Simulation summary

| compound | symmetry | theory | result |
|---|---|---|---|
| LiLa₂SbO₆ | C2/m | r²SCAN | unit-cell volume 253.8 Å³; number of formula units Z 2; volume per atom 12.69 Å³ |
| SrZnO₂ (strontium zinc oxide) | Pnma | PET-MAD-S 1.6 (machine-learned potential) | unit-cell volume 219.6 Å³; number of atoms in the cell 16 |
| IrRu₈ intermetallic | C2/m | r²SCAN | unit-cell volume 246.1 Å³; number of atoms in the cell 18 |
| Mo3WO12 | Cm | r²SCAN | unit-cell volume 451.0 Å³; number of formula units Z 2 |
| GeSiO₄ | Cc | PET-MAD-S 1.6 (machine-learned potential) | unit-cell volume 371.1 Å³; number of formula units Z 4; volume per atom 15.46 Å³ |
| PdHfO4 | P21 | r²SCAN | unit-cell volume (Z = 12) 795.6 Å³ |
| Zr₄AgIn₃ intermetallic | I4/mmm | r²SCAN | unit-cell volume 342.4 Å³; number of atoms in the cell 16 |
| Th3Sb2Te | P4/mmm | r²SCAN | unit-cell volume 173.6 Å³; number of formula units Z 1; volume per atom 28.93 Å³ |
| Ti₂SiSeS | P4/nmm | r²SCAN | unit-cell volume (10 atoms) 166.1 Å³; volume per atom 16.61 Å³ |
| vanadium selenide V₂Se | P4/nmm | r²SCAN+D3(BJ) | unit-cell volume (Z = 2) 92.80 Å³; volume per atom 15.47 Å³ |
| IrIn₂ intermetallic | Fm3̄m | r²SCAN | unit-cell volume 257.3 Å³; number of atoms in the cell 12 |
| L21 Ni₂MnGa | - | PBE | unit-cell volume 195.7 Å³; number of atoms in the cell 16 |
| Zr₃GeO₈ | I4̄2m | PBEsol | unit-cell volume 261.0 Å³; number of formula units Z 2 |
| Sc7GaI12 | R-3 | r²SCAN+rVV10 | unit-cell volume (hexagonal axes) 1935 Å³; number of formula units Z 3 |
| ZnPbPAs | P3m1 | PBEsol | unit-cell volume (4 atoms) 98.86 Å³ |
| HfZr5S6 | P-62m | PBEsol | unit-cell volume 229.5 Å³; number of formula units Z 1; volume per atom 19.12 Å³ |
| barium cobalt tantalum oxide Ba₂CoTaO₆ | C2/m | r²SCAN+U | unit-cell volume 550.8 Å³; number of formula units Z 4 |
| LaPt intermetallic | Cmcm | SCAN | unit-cell volume (8 atoms) 199.2 Å³; volume per atom 24.90 Å³ |
| Sc₂Ga intermetallic | I4/mmm | AM05 | unit-cell volume (6 atoms) 121.3 Å³; volume per atom 20.22 Å³ |
| Dy₃BiGe₃S₁₂ | R3c | r²SCAN | unit-cell volume (hexagonal axes, Z = 6) 2511 Å³ |
| sodium copper nitride Na₅CuN₂ | I4/mmm | MACE-MPA-0 (machine-learned potential) | unit-cell volume 376.7 Å³; number of formula units Z 2 |
| zirconium manganese phosphide ZrMn₄P₂ | P4/nmm | r²SCAN | unit-cell volume (14 atoms) 206.6 Å³; volume per atom 14.76 Å³ |
| tin niobium selenide SnNbSe₂ | P6̄m2 | r²SCAN+rVV10 | unit-cell volume 89.32 Å³; number of atoms in the cell 4 |
| KSr₂Ni₂Ir₄Si₄As₂ | I4/mmm | r²SCAN | unit-cell volume 565.2 Å³; number of atoms in the cell 30 |